First-principles data

Task: estimate the DFT-HSE06 result for Ag16 B8 Ga7 Sc1 Se32 (No. 82).
Answer: conventional cell volume 2849 Å³, number of formula units Z 2 and volume per atom 22.26 Å³

Q: What does rVV10 give for Mo3 S5 Se3 Ti1 (No. 156)?
A: The conventional cell volume (Z = 1) is 236.3 Å³.

Task: estimate the r2SCAN+rVV10 result for I5 In1 Pb1 (No. 85).
Answer: conventional cell volume (Z = 2) 606.8 Å³

Q: What does DFT-r2SCAN give for rock-salt CsF (Fm-3m)?
A: The conventional cell volume (Z = 4) is 217.5 Å³.

Q: What does r2SCAN+rVV10 give for Ga2SnI4 (C2/m)?
A: The conventional cell volume (14 atoms) is 526.3 Å³.

Task: estimate the PET-MAD-S 1.6 (machine-learned potential) result for As1 Si1 V6 (No. 200).
Answer: conventional cell volume 103.5 Å³ and number of atoms in the cell 8

Task: estimate the r2SCAN+rVV10 result for Ba2 In1 S5 Sn1 (No. 36).
Answer: conventional cell volume 952.2 Å³ and number of formula units Z 4

Q: What does DFT-r2SCAN give for Cd1 Ge2 Na2 Se6 (No. 9)?
A: The conventional cell volume is 1232 Å³ and the number of atoms in the cell is 44.